Simulation summary

[r²SCAN, against HSE06's band edges] GaAlAsP in R3m, V on Al's site: depth of the donor charge transition level from the CBM = 1.91 eV, acceptor level above the VBM = 1.84 eV, depth of the defect's deepest level from the nearer band edge = 0.25 eV
[r²SCAN, against HSE06's band edges] CdZnGe₂P₄ in I4̄, cobalt substituting for germanium: depth of the donor charge transition level from the CBM = 1.52 eV, acceptor level above the VBM = 0.72 eV, depth of the defect's deepest level from the nearer band edge = 0.72 eV